In2Al2N3As [Cm] was studied in PBEsol, where its unit cell volume equals 247.9 Å³ and its number of atoms in the cell equals 16.
rhombohedral In<sub>5</sub>Ga<sub>2</sub>P<sub>5</sub>As<sub>2</sub> [R3m, no. 160] was studied in PET-MAD-S 1.6 (machine-learned potential), where its volume of the unit cell (hexagonal axes) equals 1046 Å³, its number of formula units Z equals 3 and its volume per atom equals 24.90 Å³.
Within PBEsol, epsilon-ZrH2 [I4/mmm] is found to have a cell volume V of 53.57 Å³, a number of atoms in the cell of 6 and a volume per atom of 8.928 Å³.
Within vdW-DF2, cubic Ni<sub>3</sub>Si [Pm-3m, no. 221] is found to have a unit cell volume of 46.36 Å³ and a number of atoms in the cell of 4.
Within SOGGA, Zr4TaN4 [I4/m] is found to have a unit cell volume (Z = 2) of 227.0 Å³.
Within PBE+D3, demicheleite-(Br) (BiSBr) is found to have a cell volume of 337.1 Å³ and a number of atoms in the cell of 12.
Within r2SCAN, rhombohedral ZnBeS<sub>2</sub> [R3m, no. 160] is found to have a cell volume V (hexagonal axes, Z = 3) of 203.8 Å³.
trigonal BaLaCu<sub>2</sub>Sb<sub>2</sub> [P-3m1, no. 164] was studied in r2SCAN, where its unit cell volume equals 161.8 Å³ and its number of formula units Z equals 1.
Within PBEsol, LiPdSb [P63/mmc] is found to have a unit cell volume (Z = 2) of 104.2 Å³.
Within r²SCAN+rVV10, orthorhombic V<sub>4</sub>C<sub>3</sub>O [Cmmm, no. 65] is found to have a volume of the conventional unit cell (Z = 2) of 143.4 Å³ and a volume per atom of 8.964 Å³.
trigonal HfN<sub>2</sub>O<sub>6</sub>F<sub>2</sub> [P-3m1, no. 164] was studied in SevenNet-l3i5+D3(BJ) (machine-learned potential) (remark: doubtful: it relaxed to a cell whose proportions differ from the given one's by over 8%), where its volume of the conventional unit cell equals 125.6 Å³ and its number of formula units Z equals 1.
trigonal Hf<sub>2</sub>Ta<sub>3</sub>WC<sub>6</sub> [P-3m1, no. 164] was studied in PBEsol, where its cell volume V (12 atoms) equals 134.3 Å³.
Within HSE06, Pt8SeS7 [P1] is found to have a unit-cell volume of 277.3 Å³, a number of atoms in the cell of 16 and a volume per atom of 17.33 Å³.
hexagonal SrZn<sub>5</sub> [P6/mmm, no. 191] was studied in PET-OMAD-S (machine-learned potential), where its cell volume (Z = 1) equals 106.6 Å³ and its volume per atom equals 17.77 Å³.
rhombohedral HfAuF<sub>6</sub> [R-3, no. 148] was studied in SevenNet-0 (machine-learned potential), where its unit-cell volume (hexagonal axes) equals 408.5 Å³ and its number of atoms in the cell equals 24.
Within r²SCAN+rVV10, hexagonal BaAg<sub>5</sub> [P6/mmm, no. 191] is found to have a cell volume V (6 atoms) of 132.8 Å³.
Within PET-OMAD-S (machine-learned potential), cubic ScHfIn<sub>4</sub> [F-43m, no. 216] is found to have a unit-cell volume of 528.4 Å³ and a number of formula units Z of 4.
Within r2SCAN, gamma-TeO<sub>2</sub> is found to have a conventional cell volume of 190.1 Å³ and a number of formula units Z of 4.
AlB2-type ScB<sub>2</sub> was studied in PET-OMat (a learned potential that was trained on PBE), at its own relaxed structure and not DFT's, where its unit cell volume (3 atoms) equals 30.18 Å³.
Within r²SCAN+D4, tetragonal KRbBr<sub>2</sub>F<sub>2</sub> [I4mm, no. 107] is found to have a volume of the conventional unit cell of 300.5 Å³ and a number of formula units Z of 2.
Within AM05, tetragonal MgAg<sub>2</sub>PbS<sub>4</sub> [P-42m, no. 111] is found to have a cell volume (Z = 1) of 197.0 Å³.
trigonal InGeIrO<sub>6</sub> [P-31c, no. 163] was studied in r2SCAN, where its volume of the unit cell (18 atoms) equals 200.3 Å³.
tetragonal Zr<sub>3</sub>Te [P4/mmm, no. 123] was studied in r2SCAN, where its volume of the unit cell equals 90.16 Å³ and its number of formula units Z equals 1.
Within SevenNet-l3i5 (machine-learned potential), rhombohedral Hf<sub>2</sub>Ta<sub>3</sub>Rh [R-3m, no. 166] is found to have a conventional cell volume (hexagonal axes) of 343.0 Å³ and a number of atoms in the cell of 18.
PtZnGa8 [C222] was studied in PET-MAD-S 1.6 (machine-learned potential), where its volume of the conventional unit cell (Z = 2) equals 369.9 Å³.
rutile SnO2 [P42/mnm] was studied in r2SCAN, where its volume of the unit cell equals 72.54 Å³, its number of formula units Z equals 2 and its volume per atom equals 12.09 Å³.
Within SOGGA, tetragonal HfZrNbSb [I4/mmm, no. 139] is found to have a volume of the conventional unit cell of 321.2 Å³ and a number of atoms in the cell of 16.
monoclinic Au<sub>4</sub>ZrO<sub>4</sub> [C2, no. 5] was studied in r2SCAN, where its volume of the conventional unit cell (144 atoms) equals 2202 Å³.
orthorhombic WIn<sub>2</sub>PO<sub>8</sub> [Cmmm, no. 65] was studied in vdW-DF-C09, where its unit cell volume equals 269.2 Å³ and its number of atoms in the cell equals 24.
Within HSE06, In2S [C2/m] is found to have a unit cell volume (Z = 4) of 316.1 Å³.
orthorhombic Ni<sub>5</sub>Ag<sub>3</sub> [Pmm2, no. 25] was studied in r2SCAN, where its cell volume V equals 104.8 Å³ and its number of atoms in the cell equals 8.
Within PBE, orthorhombic BaO<sub>2</sub> [Pnma, no. 62] is found to have a unit cell volume of 217.2 Å³ and a number of atoms in the cell of 12.